Computed values

r²SCAN predicts that orthorhombic VCuZn6 (Amm2, orthorhombic) has an unscreened plasma frequency of 3.05 eV, a Fermi-surface rms average of vF of 4.24 ×10⁵ m/s, a product of electrical resistivity ρ and carrier mean free path λ of 24.4 ×10⁻¹⁶ Ω m², a smallest intraband plasma frequency of 2.75 eV, a maximum plasma energy ħω_p of 3.53 eV and a ρλ product along the best axis of 19.1 ×10⁻¹⁶ Ω m². r2SCAN+rVV10 predicts that monoclinic Hg3O2(BF4)I2 (P2_1/c, monoclinic) has a density of 6.92 g/cm³, an E_compound − E_competing phases of 78 meV/atom and a cohesion energy of 3.13 eV atom⁻¹. r2SCAN+rVV10 predicts that In0.93W0.07O1.6 glass (remark: a learned potential made the glass) has a density of 6.983 g/cm³, a tensile modulus of 105.795 GPa, a mean cationic coordination number ⟨CN⟩ of 5.651, an average bond length d_avg of 2.142 Å and a formation energy per atom of -1.837 eV atom⁻¹. vdW-DF2 predicts that orthorhombic Ag2Al (Cmmm, orthorhombic) has a N(E) within ~0.2 eV of EF of 0.336 states/eV per atom.